First-principles data

According to DFT (PBEsol), LiVSSe in Cm has a unit cell volume of 126.8 Å³ and a number of atoms in the cell of 8.
According to WC, NaLi2AlF6 in R-3 has a unit cell volume (hexagonal axes, Z = 3) of 322.9 Å³ and a volume per atom of 10.76 Å³.
According to r2SCAN meta-GGA, intermetallic ZrTi2Pt9 in P-3m1 has a unit cell volume of 186.3 Å³, a number of formula units Z of 1 and a volume per atom of 15.52 Å³.
At the r2SCAN meta-GGA level, intermetallic Sc16Ni3Pd5 in R3m shows a unit cell volume (hexagonal axes) of 1400 Å³ and a number of atoms in the cell of 72.
According to r²SCAN+rVV10, potassium lithium copper chloride (K2LiCu2Cl6) in C2/m has a unit cell volume (Z = 2) of 530.0 Å³.
At the r2SCAN meta-GGA level, intermetallic Fe2CoGa in P4/mmm shows a unit cell volume (4 atoms) of 48.84 Å³ and a volume per atom of 12.21 Å³.
According to DFT-LDA, niobium osmium arsenide (NbOsAs) in F-43m has a unit cell volume (Z = 4) of 207.5 Å³.
According to r2SCAN meta-GGA, Y20Si11Bi in Amm2 has a unit cell volume of 1607 Å³, a number of atoms in the cell of 64 and a volume per atom of 25.11 Å³.
At the DFT (PBE) level, Au in I4/mmm shows a unit cell volume (2 atoms) of 35.90 Å³.
According to PET-MAD-S 1.6+D3(BJ) (machine-learned potential), Mg2AsP7 in P1 has a unit cell volume of 197.3 Å³, a number of formula units Z of 1 and a volume per atom of 19.73 Å³.
According to DFT (PBEsol), hafnium niobium nitride (Hf2NbN2) in R3m has a unit cell volume (hexagonal axes, Z = 3) of 196.4 Å³.
According to DFT-LDA, In2Al3P2Sb3 in R3m has a unit cell volume (hexagonal axes) of 806.9 Å³, a number of formula units Z of 3 and a volume per atom of 26.90 Å³.
At the r2SCAN meta-GGA level, gadolinium silver titanium oxide (GdAgTi2O6) in Cmc21 shows a unit cell volume (Z = 4) of 463.6 Å³.
According to r²SCAN+SOC, SnSi2Ge4C in Pm has a unit cell volume (8 atoms) of 161.8 Å³ and a volume per atom of 20.22 Å³.
According to DFT (PBEsol), zinc hafnium nitride (ZnHfN2) in I-42d has a unit cell volume (Z = 4) of 213.1 Å³.
According to DFT (PBE), YW6P4Cl4 in P-1 has a unit cell volume (Z = 1) of 282.3 Å³ and a volume per atom of 18.82 Å³.
According to r²SCAN+SOC, intermetallic HfAl7 in Fm-3m has a unit cell volume (32 atoms) of 532.1 Å³.
According to r2SCAN meta-GGA, indium oxyfluoride in Cmmm has a unit cell volume of 164.0 Å³ and a number of formula units Z of 4.
At the SCAN+rVV10 level, strontium phosphide (SrP6) in Fddd shows a unit cell volume (56 atoms) of 1192 Å³ and a volume per atom of 21.29 Å³.
According to r2SCAN meta-GGA, Ti2MoSn in P4/mmm has a unit cell volume of 68.98 Å³ and a number of atoms in the cell of 4.
According to HSE06 hybrid DFT, intermetallic IrRh6Zn in P4/mmm has a unit cell volume (Z = 1) of 108.7 Å³.
At the r²SCAN+rVV10 level, silver palladium telluride (AgPdTe4) in P2/m shows a unit cell volume (6 atoms) of 153.4 Å³.
At the r2SCAN meta-GGA level, ordered Rb1.5K1.5P in P3m1 shows a unit cell volume of 300.0 Å³, a number of atoms in the cell of 8 and a volume per atom of 37.50 Å³.
At the r2SCAN meta-GGA level, intermetallic Ag3CuAl3 in I4mm shows a unit cell volume (14 atoms) of 216.4 Å³ and a volume per atom of 15.45 Å³.